Computed values

When Sc4GaTeSe2 (P2/m, no. 10) is calculated with r2SCAN (remark: metallic, and in good metals electrons carry most of the heat), the bulk over shear modulus is 1.74, the longitudinal sound speed is 5.09 km/s, the transverse sound speed is 2.91 km/s, the mean sound speed is 3.23 km/s, the Debye temperature is 343 K and the minimum lattice thermal conductivity is 0.77 W/(m K).
When GeSe3 (Pmn2_1, no. 31) is calculated with r²SCAN+rVV10, the density is 4.67 g/cm³, the energy above competing phases is 45 meV/atom and the cohesive energy is 3.22 eV/atom. In the lab, GeSe3 (amorphous) shows a density of 4.355 g/cm³ (293 K).
We ran r²SCAN+U on NaPbFeO4 (Pmc2_1, no. 26) and found that its electrons per atom (filled shells, O 2p) is 5.0 and its band centre from the valence band top (filled shells, O 2p) is -2.42 eV.
When electrons in CaRh2B2 (Fddd, no. 70) is calculated with HSE06 + SOC, the Seebeck coefficient at 300 K (doping 1e+18 per cm³) is 3 μV/K, the Seebeck coefficient at 300 K (doping 1e+19 per cm³) is 3 μV/K, the Seebeck coefficient at 300 K (doping 1e+20 per cm³) is 2 μV/K and the Seebeck coefficient at 300 K (doping 1e+21 per cm³) is 0 μV/K.
We ran r2SCAN on RbKRuO4 (P2_1/m, no. 11) and found that its mean Bader basin volume (Rb) is 27.1 Å³, its mean Bader basin volume (K) is 20.0 Å³, its mean Bader basin volume (Ru) is 12.6 Å³ and its mean Bader basin volume (O) is 19.3 Å³.
When C_O in KBePO4 (Pna2_1, no. 33) (4a site (0.01, 0.59, 0.01), most favorable growth conditions for the defect) is calculated with r²SCAN with HSE06 band edges, the formation energy with Fermi level at valence band top (charge +2) is -1.00 eV, the formation energy with Fermi level at valence band top (charge +1) is 0.61 eV, the formation energy with Fermi level at valence band top (charge 0) is 4.60 eV, the formation energy with Fermi level at valence band top (charge -1) is 8.87 eV and the formation energy with Fermi level at valence band top (charge -2) is 14.95 eV.
We ran r²SCAN+rVV10 on a-Al2O3-HfO2 (molar ratio 63.9:36.1) (remark: a learned potential made the glass; this method failed its lab check; its conductivities tend to be low) and found that its Allen-Feldman thermal conductivity (100 K) is 0.414 W/(m K), its Allen-Feldman thermal conductivity (150 K) is 0.655 W/(m K), its Allen-Feldman thermal conductivity (200 K) is 0.846 W/(m K), its Allen-Feldman thermal conductivity (250 K) is 0.991 W/(m K), its Allen-Feldman thermal conductivity (400 K) is 1.24 W/(m K) and its Allen-Feldman thermal conductivity (500 K) is 1.32 W/(m K).
We ran r2SCAN on MgZnCo4S8 (F-43m, no. 216) and found that its distance to the next valence band is 0.00 eV.
We ran r²SCAN with HSE06 band edges on Zn_Ga in ZnGa2S4 (P-42m, no. 111) (remark: further charges may be stable) and found that its unpaired electrons (charge 0) is 1 and its unpaired electrons (charge -1) is 0.00.
We ran r²SCAN+rVV10 on Sr6Sn2NS (Fm-3m) and found that its field gradient Vzz (S) is 0.00 ×10²¹ V/m².
When Ta3N5 (Cmcm, no. 63) is calculated with Boltzmann equation in the hybrid HSE06, the share of the lattice thermal conductivity that is tunnelling between modes at 300 K by the Boltzmann equation in HSE06 is 2.79 %, the ratio of the best direction's lattice thermal conductivity to the worst's at 300 K by the Boltzmann equation in HSE06 is 1.53, the lattice thermal conductivity in its worst direction at 300 K by the Boltzmann equation in HSE06 is 11.69 W/(m K), the mean width of the phonons, as a share of their frequency, at 300 K by the Boltzmann equation in HSE06 is 1.78 % and the mean lattice thermal conductivity in HSE06 at 300 K is 14.8 W/(m K).
We ran MS0 on PbLaFeSnO6 (Pc) (remark: not the ground state) and found that its net moment is 0.50 μB per atom.
We ran HSE06 on RbNaO (P4/nmm) and found that its calculated least direct gap is 3.94 eV and its calculated band gap with spin-orbit coupling is 3.79 eV.
When W67Ni33 metallic glass is calculated with r2SCAN (remark: a learned potential made the glass; some cells are partly ordered; this method failed its lab check), the total thermal conductivity at 300 K is 5.84 W/(m K), the electronic thermal conductivity at 300 K is 5.29 W/(m K) and the vibrational thermal conductivity at 300 K is 0.56 W/(m K).
When holes in CuAu-I InAlAs2 is calculated with HSE06 + SOC, the highest power factor over relaxation time (300 K) is 7.2 ×10¹⁰ W/(m K² s), the highest power factor over relaxation time (600 K) is 27 ×10¹⁰ W/(m K² s) and the highest power factor over relaxation time (900 K) is 56 ×10¹⁰ W/(m K² s).
We ran r2SCAN on Ti4TaRh5 (P4/mmm, no. 123) and found that its plasma frequency is 4.01 eV, its rms Fermi velocity is 3.66 ×10⁵ m/s, its resistivity times mean free path is 13.3 ×10⁻¹⁶ Ω m², its lowest plasma frequency is 2.93 eV, its highest plasma frequency is 4.46 eV and its resistivity times mean free path along best axis is 11.1 ×10⁻¹⁶ Ω m².
We ran r2SCAN on V2NiH6 (P21/m) and found that its density is 4.66 g/cm³, its energy above competing phases is 36 meV/atom, its cohesive energy is 3.27 eV/atom and its states at Fermi level is 0.19 per eV per atom.
We ran r²SCAN+U on a (10-14)-oriented BaMn(CO3)2 surface (R-3, no. 148) (O termination above O and O) and found that its surface energy is 0.39 J/m².
When YMoN3 (P2_1/m, no. 11) (temperature: 300 K) is calculated with r2SCAN, the median speed (heat carriers along the worst direction) is 2.4 km/s and the median lifetime (heat carriers along the worst direction) is 26 ps.
We ran PET-OMAD-S+D3(BJ) (machine-learned potential) on LaH2I (R-3m, no. 166) and found that its elastic constant C44 is 14.78 GPa and its Poisson's ratio (Hill average) is 0.281.
We ran r²SCAN+rVV10 with HSE06 band edges on AuIn2(111)/monolayer SnS2 (remark: this method failed a lab check: a barrier's change between two contacts, against spectra) and found that its electron barrier is 0.206 eV and its hole barrier is 2.258 eV.
When Pb2In(PO4)(P2O7) (P21/c) is calculated with r2SCAN, the mean electron mass is 3.10 electron masses.
We ran r2SCAN on TiZrO4 (C2/m, no. 12) (under uniaxial strain of +3% in the [001] direction) and found that its volume is 13.5 Å³ per atom.
We ran r²SCAN+rVV10 on HgBr2 (Pa-3, no. 205) and found that its density is 7.22 g/cm³ and its cohesive energy is 1.68 eV/atom. Measurements on HgBr2 (Cmc21) find a density of 6.03 g/cm³ and a cohesive energy of 1.57 eV per atom (heats of formation).